IrSi2 [Fm-3m] by r2SCAN -> mean Bader charge (Ir) -2.19 e, mean Bader charge (Si) 1.09 e